Simulation summary

Q: What does r2SCAN give for the 119Sn Mössbauer spectrum of SnSrO3 (R-3c)?
A: The Sn isomer shift relative to CaSnO3 or SnO2 is 0.02 mm/s, the Sn quadrupole splitting is -0.10 mm/s, the main component Vzz of the EFG tensor at Sn is 1.20 ×10²¹ V/m² and the ηQ(Sn) is 0.00.

Task: estimate the HSE06 result for InAl2Y3N6 (C2/m).
Answer: theoretical band gap Eg 2.11 eV

Q: What does r2SCAN+rVV10 give for Bi2CaSr2 (P-3m1) (at 600 K)?
A: The κL,a is 0.67 W/(m K), the κ_lat (b axis) is 0.67 W/(m K) and the lattice thermal conductivity along [001] is 0.76 W/(m K).

Task: estimate the r2SCAN result for GeSi64 (P-43m) (at 600 K).
Answer: median mean free path of heat-carrying phonons 12 nm, median group velocity vg of the heat carriers 3.0 km/s and median phonon lifetime (heat-carrying modes) 4.0 ps

Task: estimate the r2SCAN result for rutile WO2 (P42/mnm).
Answer: lattice constant a 4.966 Å and c-axis length 2.673 Å

Q: What does HSE06 give for YCaLiF6 (P3)?
A: The theoretical band gap Eg is 10.32 eV.

Q: What does an optimally tuned hybrid (PBE-based) give for Cu3Y7Te12 (P1)?
A: The optimally tuned short-range exact-exchange fraction is 38.4 % and the spread of the Wannier function used for tuning is 3.24 Å².

Task: estimate the r2SCAN result for Pt2Ca2Sb (C2/c).
Answer: cell volume per atom 22.3 Å^3/atom

Q: What does r2SCAN+rVV10 give for monoclinic Ga2O3(100) with a PtGeSe(010) overlayer?
A: The W_sep is 0.418 J m-2, the minimum distance across the interface d_min is 2.86 Å and the interface dipole potential is -0.407 eV.

Task: estimate the r2SCAN result for In2Hf6N (P-3m1).
Answer: density of states at the Fermi energy 0.62 per eV per atom

Task: estimate the r2SCAN+U result for U4PbO12 (C2/m).
Answer: electron density-of-states effective mass 30 m_0, Nc at 300 K 4.2e+21 per cm³, gap to the next-higher conduction band in the same spin channel 0.00 eV, density-of-states mass md* for holes 35 m_0, effective DOS Nv (T = 300 K) 5.2e+21 per cm³ and energy separation to the next valence band of the same spin 0.91 eV

Task: estimate the r2SCAN result for CaMnFeSi2 (I-4m2).
Answer: density of states at the Fermi energy 0.44 per eV per atom

Task: estimate the HSE06 result for VAgO3 (Cmcm).
Answer: theoretical band gap Eg 2.41 eV

Task: estimate the r2SCAN result for Ag5CaF8 (I-4).
Answer: spin splitting between the valence band edges 0.07 eV and opposite-spin conduction band edge above the CBM 1.17 eV

Q: What does HSE06 give for TiCuF6 (I4/mmm)?
A: The size of the largest magnetic moment inside any copper atomic sphere is 0.86 μB.

Task: estimate the r2SCAN result for a Ca2Sr2Ba2H7Cl4F(121) slab (Pccm).
Answer: surface energy γ 0.43 J m-2

Q: What does r2SCAN+rVV10 give for C26H22N6S8 (P-1)?
A: The carbon 2p occupation number per atom is 2.6, the occupied C 2p band center relative to the Fermi level is -6.26 eV, the hydrogen 1s occupation number per atom is 0.6, the occupied H 1s band center relative to the Fermi level is -6.07 eV, the nitrogen 2p occupation number per atom is 3.2 and the occupied N 2p band center relative to the Fermi level is -5.07 eV.

Task: estimate the MACE-MPA-0 (machine-learned potential) result for Cd5MgSe6 (R3).
Answer: cell volume per atom 29.7 Å^3/atom

Q: What does r2SCAN give for InAu2AgBa (I-4m2)?
A: The main component Vzz of the EFG tensor at Ba is 4.83 ×10²¹ V/m², the ηQ(Ba) is 0.00, the magnitude of CQ(Ba) is 27.6 MHz, the highest ν_NQR(Ba) is 13.8 MHz, the main component Vzz of the EFG tensor at Ag is 1.43 ×10²¹ V/m² and the ηQ(Ag) is 0.00.

Task: estimate the r2SCAN+rVV10 result for TiAgKTe3 (P21/m).
Answer: main component Vzz of the EFG tensor at K -0.53 ×10²¹ V/m², ηQ(K) 0.44, magnitude of CQ(K) 0.778 MHz, highest ν_NQR(K) 0.402 MHz, main component Vzz of the EFG tensor at Ag -0.76 ×10²¹ V/m² and ηQ(Ag) 0.66

Task: estimate the r2SCAN result for Cu5CaP2 (Immm).
Answer: formation enthalpy -0.39 eV/atom

Q: What does r2SCAN give for ZrSrTeO6 (P-31c)?
A: The bulk elastic modulus is 95 GPa.

Q: What does r2SCAN give for NiVP (P-62m)?
A: The density of states at the Fermi energy is 0.73 per eV per atom.

Q: What does r2SCAN give for the (010) surface of LaFeSi2 (Cmcm) (ending in La over Si and, on the other side, ending in Si over 2 Fe)?
A: The mean surface energy γ is 1.45 J m-2 and the half the trace of the mean surface stress tensor (tensile positive) is 0.2 N/m.